First-principles data

Fe2CuPdTe8 (C2/m) by MACE-MPA-0 (machine-learned potential) → G<sub>Hill</sub> 18.01 GPa, polycrystalline Young's modulus (Hill) 46.05 GPa, Poisson's ratio (Voigt–Reuss–Hill average) 0.278, polycrystalline longitudinal elastic wave velocity v<sub>l</sub> 2.857 km s⁻¹, aggregate shear-wave velocity V<sub>S</sub> 1.583 km s⁻¹, Θ<sub>D</sub> (elastic) 179.4 K
chalcopyrite LiGaTe2 (I-42d) by PBE0 → volume per atom 29.9 Å³ per atom